Simulation summary

r2SCAN run on AlFeNb₆ (No. 200) finished: net moment = 0.00 μB/atom
r²SCAN with spin–orbit coupling run on Pt₃RuNi₄ (No. 12) finished: magnetic anisotropy constant = 4.97 MJ/m³, magnetic anisotropy energy = 0.64 meV per magnetic atom, magnetic anisotropy field = 18 T, magnetic hardness parameter = 3.66, bound on the energy product = 93 kJ/m³, spin magnetisation = 0.68 T
r2SCAN run on BiSn₄In₇ (No. 12) finished: nearest neighbours (In–Bi) = 3.03 Å, nearest neighbours (In–In) = 3.03 Å, nearest neighbours (In–Sn) = 3.03 Å
r²SCAN+U+rVV10 run on FeSb₂F₁₂ (No. 2) finished: shear modulus = 14.9 GPa, Young's modulus = 37.8 GPa, Poisson ratio = 0.27, density = 4.48 g/cm³, hydrostatic bulk modulus = 26.5 GPa, universal anisotropy index = 0.67
r2SCAN run on CuAl2O4 (Fd-3m), -1% uniaxial strain along [001] finished: computed band gap = 0.00 eV
r2SCAN run on TlNa (No. 63) finished: nearest neighbours (Tl–Tl) = 3.05 Å, nearest neighbours (Na–Tl) = 3.15 Å
r²SCAN with spin–orbit coupling run on NaZr₂P₃O₁₂ (No. 167) finished: valence spin splitting = 0.00 meV, valence spin splitting coefficient α = 0.00 eV Å, conduction spin splitting = 0.00 meV, conduction spin splitting coefficient α = 0.00 eV Å
r2SCAN run on D019 GaMn₃ (No. 194) finished: elastic constant (C11) = 162 GPa, elastic constant (C12) = 50.3 GPa, elastic constant (C13) = 37.1 GPa, elastic constant (C33) = 198 GPa, elastic constant (C44) = 60.9 GPa
r²SCAN+rVV10 run on Ge₂PtSe₃S₃ (No. 8) finished: energy of formation = -0.37 eV/atom
MEAM (force field) run on Co₃Mn (No. 123) finished: bulk modulus = 187 GPa
HSE06 run on CuNiS2 (I-42d) finished: computed least direct gap = 0.62 eV
r2SCAN run on MnCu4Sn (F-43m), (110) surface, ending in MnCu2Sn over 2 Cu finished: work function = 4.40 eV